Computed values

crystal  symmetry  theory  result
W5MoC6  P-62m  r²SCAN  unit cell volume (Z = 1) 124.8 Å³; volume per atom 10.40 Å³
NiAuCu2Sn8  I4/mmm  HSE06  conventional cell volume (24 atoms) 542.4 Å³
Ga5P2As2Sb  R3m  SCAN+rVV10  unit cell volume (hexagonal axes) 679.6 Å³; number of formula units Z 3
SrPbSe2  Fd-3m  HSEsol  unit cell volume 1876 Å³; number of formula units Z 16
W2MoS5Se  Cm  r2SCAN+D3(BJ)  unit-cell volume 330.7 Å³; number of formula units Z 2
Zn2SSe  C2  PET-OMat-S (machine-learned potential)  unit cell volume 175.0 Å³; number of formula units Z 2
NaCl-type tin selenide  -  AM05  unit-cell volume 211.0 Å³; number of atoms in the cell 8
Sr3P  R-3m  r2SCAN+rVV10  unit cell volume (hexagonal axes) 549.8 Å³; number of atoms in the cell 12
cadmium selenide  Fm-3m  GGA-PBEsol  unit cell volume (8 atoms) 179.0 Å³
Cd2Hg2ZnSe5  R3m  PET-OMat-S (machine-learned potential)  cell volume V (hexagonal axes, 30 atoms) 869.6 Å³
Mg4IrPtIn2  P-6m2  r²SCAN  unit-cell volume 155.3 Å³; number of atoms in the cell 8
Rh5IrIn6  P2/m  r²SCAN  conventional cell volume 198.0 Å³; number of formula units Z 1; volume per atom 16.50 Å³
CsPbI3  Cmcm  MACE-MPA-0 (machine-learned potential)  volume of the conventional unit cell 977.6 Å³; number of formula units Z 4
LaYO2  R-3m  r²SCAN  volume of the conventional unit cell (hexagonal axes, 12 atoms) 252.4 Å³
Pb2HfTiO6  P4/mmm  GGA-PBEsol  volume of the unit cell (10 atoms) 130.5 Å³; volume per atom 13.05 Å³
sodium bismuth sulfide  P4/mmm  PBE+D3(BJ)  unit-cell volume 89.32 Å³; number of atoms in the cell 4
Ca3BeN2O  P4/mmm  MS1  unit-cell volume (7 atoms) 101.9 Å³; volume per atom 14.56 Å³
Ba2NbRuO6  Fm-3m  PW91  volume of the unit cell (Z = 4) 539.5 Å³
PbSi4C5  Cm  GFN1-xTB (tight binding)  cell volume V (Z = 2) 244.0 Å³
LiBa2CuO4  P4/mmm  optB88-vdW  volume of the unit cell (8 atoms) 124.7 Å³; volume per atom 15.59 Å³
K2PtH4  I4/mmm  GGA-PBEsol  unit cell volume (Z = 2) 249.4 Å³; volume per atom 17.82 Å³
RuO(NO3)2  P4bm  r2SCAN+rVV10  unit-cell volume (20 atoms) 246.4 Å³
MgV4Os5  P4/mmm  r²SCAN  unit-cell volume 138.6 Å³; number of formula units Z 1
CsRbNa2S2  P4mm  r2SCAN+D3(BJ)  unit-cell volume 170.1 Å³; number of atoms in the cell 6